PBEsol+DMFT predicts that cubic Ni7Mg (#225) (+0.5% isotropic strain within the (001) plane) has a Sommerfeld constant of 107.28 mJ/(mol K²).
PBEsol+DMFT gives orthorhombic HfMo2NbN4 (#25) a Sommerfeld constant of 7.776 mJ/(mol K²).
PBEsol+DMFT predicts that cubic Ti6Al2C (#225) has a Sommerfeld constant of 67.770 mJ/(mol K²).
PBEsol+DMFT gives CoNiO3 (R-3) a Sommerfeld constant of 45.250 mJ/(mol K²).
PBEsol+DMFT predicts that tetragonal TiAu2 (#139) (+2.4% [100] uniaxial strain) has a Sommerfeld constant of 8.925 mJ/(mol K²).
PBEsol+DMFT predicts that TiTaIn2 (P4/mmm) has a Sommerfeld constant of 7.912 mJ/(mol K²).
PBEsol+DMFT gives orthorhombic MoPt3 (#47) a Sommerfeld constant of 7.120 mJ/(mol K²).
PBEsol+DMFT predicts that Y3Co2Ga (P4/mmm) has a Sommerfeld constant of 21.912 mJ/(mol K²).
PBEsol+DMFT predicts that AlB2-type NbB2 (#191) (+3.6% isotropic strain within the (10-10) plane) has a Sommerfeld constant of 2.919 mJ/(mol K²). In the lab, unstrained NbB2 (P6/mmm) shows a Sommerfeld coefficient of 2.331 mJ/(mol K²).
PBEsol+DMFT gives a (110)-oriented tetragonal ScTiO surface (#129) (t_film = 4.4 Å) a Sommerfeld constant of 4.686 mJ/(mol K²).
PBEsol+DMFT predicts that a (100)-oriented orthorhombic TiNiGeSi surface (#31) (t_film = 3.8 Å) has a Sommerfeld constant of 5.624 mJ/(mol K²).
PBEsol+DMFT predicts that cubic Mn3Rh (#221) has a Sommerfeld constant of 33.720 mJ/(mol K²).